Simulation summary

At the r2SCAN+U level, A-site-ordered perovskite CaCu₃Mn₄O₁₂ shows a spontaneous magnetization of 0.56 T.